DFT results

Formula, Space group, Theory, Remark, Result
Br3 Cd1 Rb1, "Pm-3m, #221", PET-OMat-S (machine-learned potential), -, unit-cell volume (Z = 1) 174.1 Å³
Sb3 Se6 Y1, "P2_1/m, #11", r2SCAN+rVV10, -, unit-cell volume (Z = 2) 556.2 Å³
HfPtO4, I41md, MACE-MPA-0 (machine-learned potential), -, unit-cell volume 288.9 Å³; number of atoms in the cell 24
Fe2 Ni1 Rh1, "Cmmm, #65", r²SCAN, -, unit-cell volume 100.2 Å³; number of atoms in the cell 8
Pb1 Rh5, "P2/m, #10", GGA-PBEsol, doubtful: it relaxed to a cell whose proportions differ from the given one's by over 8%, unit-cell volume (Z = 1) 89.14 Å³
Mo1 O12 W3, "P4mm, #99", GGA-PBEsol, -, unit-cell volume 223.0 Å³; number of formula units Z 1
BaMg2AgGe, I4mm, r²SCAN, -, unit-cell volume 255.9 Å³; number of formula units Z 2
C2 Pt1 Rb2, "P-3m1, #164", GGA-PBE, -, unit-cell volume (5 atoms) 135.9 Å³; volume per atom 27.18 Å³
VPt4S3Se7, P3m1, rev-vdW-DF2, -, unit-cell volume (15 atoms) 299.7 Å³
Au3 Bi4 Nd3, "I-43d, #220", r²SCAN, -, unit-cell volume (40 atoms) 1083 Å³
SrMg2As2, P63/mmc, r²SCAN, -, unit-cell volume 251.9 Å³; number of formula units Z 2
Si, "C2/m, #12", GFN1-xTB (tight binding), -, unit-cell volume (16 atoms) 365.7 Å³
B2 Pd2 Pt3, "C2/m, #12", r²SCAN, -, unit-cell volume 182.0 Å³; number of atoms in the cell 14
Au1 Na1 Sc1 Te3, "Cmcm, #63", r2SCAN+rVV10, -, unit-cell volume (24 atoms) 654.0 Å³
Al1 K1 O8 W2, "P-3m1, #164", r²SCAN, -, unit-cell volume 188.2 Å³; number of formula units Z 1
Co1 S5 Y2, "Pnnm, #58", r2SCAN+rVV10, -, unit-cell volume (32 atoms) 593.9 Å³